formula & symmetry & case & functional & remark & result \\
\hline
CaF$_{2}$ & Pnma & - & DFT (r2SCAN) & - & elastic constant (C11) 153 GPa; elastic constant (C12) 50.2 GPa; elastic constant (C13) 59.8 GPa; elastic constant (C22) 129 GPa; elastic constant (C23) 56.0 GPa; elastic constant (C33) 160 GPa \\
ordered Rb$_{1.5}$Na$_{0.5}$FeCl$_{4}$ & C2/m & - & r²SCAN+U+rVV10 & - & energy above hull 54 meV/atom; density 2.76 g/cm³ \\
Ti$_{8}$Hg$_{4}$CN$_{3}$ & P$\bar{3}$m1 & neutral N vacancy & DFT (r2SCAN) & - & change of the net moment by a vacancy 0.00 μB \\
CsGaC$_{9}$Te$_{2}$ & P2/m & - & r²SCAN+rVV10 & - & net magnetic moment 0.00 μB/atom \\
Cd$_{2}$SnAs$_{4}$ & Pnma & - & r²SCAN+rVV10 & - & volume 25.8 Å³/atom \\
NaScRuH$_{6}$ & F$\bar{4}$3m & using the NaYRuH$_{6}$ cell parameters & DFT (PBEsol) & without LO-TO splitting & highest zone-center phonon frequency 1842 cm-1 \\
Hf2WAu & P4/mmm & - & DFT (r2SCAN) & - & absorption of a small sphere in water (400 to 700 nm) 13 μm²/μm³; absorption of a small sphere in water (700 to 1350 nm) 6.9 μm²/μm³ \\
GaBrI$_{2}$ & C2/m & P = 1.5 GPa & HSE06+D3 & - & volume 36.7 Å³/atom \\
Sc3CoPt2 & P4/mmm & -0.75% biaxial strain in the (001) plane & OFR2 & doubtful & spin polarisation near the Fermi level 1.55 %; largest spin moment on one atom 1.065 μB \\
CoSn$_{4}$ & P4/nbm & +0.5% (001) biaxial strain & DFT (r2SCAN) & doubtful & volume 23.2 Å³/atom \\
IrAlS & Pmn2$_{1}$ & - & PET-OMat-S (machine-learned potential) & - & volume 16.5 Å³/atom \\
NaLa$_{6}$FeI$_{12}$ & R$\bar{3}$ & - & r²SCAN+rVV10 & - & formation energy -1.49 eV/atom \\
YPt$_{2}$B$_{2}$C & I4/mmm & - & the bands' velocities (r²SCAN, with PBEsol's spin-orbit correction) & - & plasma energy in r2SCAN, with any correction for spin-orbit coupling 4.84 eV \\
(0 1 0) Na$_{2}$RuO$_{3}$ surface & C2/c & terminated by a half-occupied layer of Na$_{2}$Ru$_{2}$, with 2 O beneath, from the bulk band edges & DFT (r2SCAN) & - & surface ionization energy 3.47 eV \\
La$_{4}$SbSe$_{2}$S & Imma & - & r²SCAN+rVV10 & - & band centre from the Fermi level (filled shells, Sb 5p) -2.51 eV; electrons per atom (filled shells, Se 4p) 4.5; band centre from the Fermi level (filled shells, Se 4p) -4.33 eV; electrons per atom (filled shells, S 3p) 4.6; band centre from the Fermi level (filled shells, S 3p) -4.55 eV \\
Mg$_{2}$RhTe & Cmcm & - & DFT (r2SCAN) & - & states at the Fermi level 0.26 per eV per atom \\